Simulation summary

Formula; Space group; Theory; Result
tetragonal SrCa2LaNi; P4/mmm; HISS; "cell volume 186.8 Å³; number of formula units Z 1; volume per atom 37.36 Å³"
chalcopyrite CdSiP2; -; LDA; "unit cell volume 328.2 Å³; number of atoms in the cell 16; volume per atom 20.52 Å³"
Si2GeSn; Pm; GGA-PBE; "unit-cell volume 198.9 Å³; number of formula units Z 2; volume per atom 24.86 Å³"
NiCu2Sn2; P-6m2; HSE; "unit cell volume 81.78 Å³; number of formula units Z 1"
tetragonal Hf2MnFeRu4; I4/mmm; GGA-PBEsol; "conventional cell volume (Z = 2) 235.0 Å³; volume per atom 14.69 Å³"
orthorhombic Nb3Ru6InGa2; Immm; optPBE-vdW; unit cell volume (Z = 2) 370.2 Å³
tetragonal LiMg2InTe4; I-4; HSEsol; unit cell volume (Z = 2) 522.7 Å³
Rb2V2Zn5Sb2; Cmcm; GGA-PBE; "volume of the unit cell 1195 Å³; number of formula units Z 4; volume per atom 27.17 Å³"
SrPbBi4O8; Cm; r2SCAN+D3(BJ); unit-cell volume (Z = 2) 497.1 Å³
tetragonal InSn; I41md; GGA-PBEsol; "unit cell volume 213.8 Å³; number of formula units Z 4; volume per atom 26.73 Å³"
tetragonal ZnPtO2; P42/m; r²SCAN; unit cell volume (Z = 4) 197.8 Å³
trigonal In2Al2P3As; P3m1; PET-OMat-S (machine-learned potential); "conventional cell volume 193.8 Å³; number of formula units Z 1"
HfSi2; P6/mmm; rev-vdW-DF2; "volume of the unit cell 48.82 Å³; number of atoms in the cell 3"
LaPtGe2; Immm; r²SCAN; cell volume V (Z = 8) 668.5 Å³
trigonal CaThCu2Si2; P-3m1; r²SCAN; "cell volume 119.9 Å³; number of formula units Z 1"
trigonal ZrTi3C2S2; P3m1; r²SCAN; cell volume V (8 atoms) 105.8 Å³
B2 CaPd; -; PET-OMAD-S (machine-learned potential); "unit-cell volume 41.68 Å³; number of atoms in the cell 2; volume per atom 20.84 Å³"
hexagonal La2O2S; P-3m1; MACE-MPA-0 (machine-learned potential); unit cell volume (5 atoms) 99.53 Å³
rhombohedral BaMoF6; R-3m; GGA-PBEsol; "cell volume V (hexagonal axes) 353.6 Å³; number of formula units Z 3; volume per atom 14.73 Å³"
monoclinic In6Ga2P6AsSb; Cm; GGA-PBE; "cell volume V 846.4 Å³; number of atoms in the cell 32"
L12 NbRu3; Pm-3m; r2SCAN+rVV10; "unit-cell volume 58.21 Å³; number of atoms in the cell 4"
triclinic Cr3NF5; P1; r2SCAN+U; conventional cell volume (Z = 1) 108.8 Å³
alpha-TiPt; -; rev-vdW-DF2; unit cell volume (Z = 2) 61.60 Å³
orthorhombic Si3Se4; Pbam; r²SCAN; unit cell volume (14 atoms) 324.9 Å³